When Heusler Ru₂TiSn (Fm3̄m) is calculated with GGA-PBE, the unit cell volume is 249.3 Å³ and the number of formula units Z is 4.
We ran r²SCAN on Hf₃FeN (Cmcm) and found that its unit cell volume (20 atoms) is 310.6 Å³.
We ran r²SCAN on rubidium hexafluoroplatinate(IV) (Rb₂PtF₆) (P3̄m1) and found that its unit cell volume is 146.2 Å³ and its number of atoms in the cell is 9.
When Hf3Sn2 (P4/mbm) is calculated with r²SCAN, the unit cell volume is 220.1 Å³, the number of atoms in the cell is 10 and the volume per atom is 22.01 Å³.
When CoRh₉ (C2/m) is calculated with GGA-PBE, the unit cell volume (Z = 2) is 276.0 Å³.
We ran HSE on Cd₂ZnSeTeS (Cc) and found that its unit cell volume is 661.0 Å³ and its number of formula units Z is 4.
When Li₂IrF (R3̄m) is calculated with r²SCAN, the unit cell volume (hexagonal axes) is 126.2 Å³ and the number of formula units Z is 3.
We ran PET-OMAD-S (machine-learned potential) on Cd₂SeS (P4̄m2) and found that its unit cell volume is 105.5 Å³ and its number of formula units Z is 1.
When GeCr₂VSeS₅ (P1) is calculated with GGA-PBEsol, the unit cell volume (Z = 1) is 174.0 Å³.
We ran GGA-PBEsol on mercury(II) selenide (HgSe) (I4̄3m) and found that its unit cell volume is 593.5 Å³ and its number of formula units Z is 8.
When SnCd₂SeTe₂ (P3m1) is calculated with rev-vdW-DF2, the unit cell volume is 165.9 Å³ and the number of atoms in the cell is 6.
When Cu₅AgP (P4/mmm) is calculated with r²SCAN, the unit cell volume is 92.33 Å³ and the number of atoms in the cell is 7.
When Ba₂CuO₂Br (R3̄m) is calculated with HSEsol, the unit cell volume (hexagonal axes, Z = 3) is 453.8 Å³.
We ran r2SCAN+U on LiMnPd₂O₆ (C2/m) and found that its unit cell volume is 227.2 Å³ and its number of atoms in the cell is 20.
When B19 TiPd is calculated with PET-MAD-S 1.6 (machine-learned potential), the unit cell volume (Z = 2) is 61.75 Å³.
We ran HSE06+D3(BJ) on cadmium diiodide (CdI₂) (R3̄m) and found that its unit cell volume (hexagonal axes, Z = 6) is 614.3 Å³.
When BaCu₄As₂ (Cmmm) is calculated with r²SCAN, the unit cell volume is 258.4 Å³ and the number of atoms in the cell is 14.
We ran r²SCAN on Sc4Ni2PtZn (R-3m) and found that its unit cell volume (hexagonal axes, Z = 3) is 404.2 Å³ and its volume per atom is 16.84 Å³.
We ran r²SCAN on CaYSe₂F (P4/nmm) and found that its unit cell volume is 227.8 Å³ and its number of atoms in the cell is 10.
When LaMn₂AlGaC (P4mm) is calculated with SCAN+rVV10, the unit cell volume (6 atoms) is 95.61 Å³ and the volume per atom is 15.93 Å³.
We ran DFT-LDA on Pd2SnGe (Pmn21) and found that its unit cell volume is 136.0 Å³ and its number of formula units Z is 2.
When Pd₂Te₃ (C2/m) is calculated with GGA-PBEsol, the unit cell volume is 460.8 Å³, the number of formula units Z is 4 and the volume per atom is 23.04 Å³.
When RuWO5 (Pmma) is calculated with PET-OMAD-S (machine-learned potential), the unit cell volume (14 atoms) is 180.7 Å³.
When Pb₂Zn₂SSe₃ (R3m) is calculated with MACE-MPA-0 (machine-learned potential), the unit cell volume (hexagonal axes) is 704.3 Å³ and the number of atoms in the cell is 24.
When rock-salt MgSe (Fm-3m) is calculated with GGA-PBEsol, the unit cell volume (Z = 4) is 161.7 Å³ and the volume per atom is 20.21 Å³.
We ran r2SCAN+rVV10 on LiCo₂GaO₄ (C2/m) and found that its unit cell volume is 152.9 Å³ and its number of atoms in the cell is 16.
When WRu2Ir (Cmcm) is calculated with rev-vdW-DF2, the unit cell volume is 227.0 Å³, the number of formula units Z is 4 and the volume per atom is 14.19 Å³.
We ran RPBE on rock-salt sodium fluoride (Fm3̄m) and found that its unit cell volume is 112.8 Å³ and its number of atoms in the cell is 8.
When uranium(IV) oxysulfide (UOS) (P4/nmm) is calculated with GGA-PBEsol, the unit cell volume (Z = 2) is 92.62 Å³.
We ran HSE on RuPtCoNi₅ (P4/mmm) and found that its unit cell volume (Z = 1) is 97.96 Å³.
We ran GGA-PBEsol on HgGa₄Bi₄Se (R3m) and found that its unit cell volume (hexagonal axes, Z = 3) is 936.4 Å³.
When SrCaTi₂O₆ (I4̄2m) is calculated with GGA-PBEsol, the unit cell volume is 229.4 Å³ and the number of atoms in the cell is 20.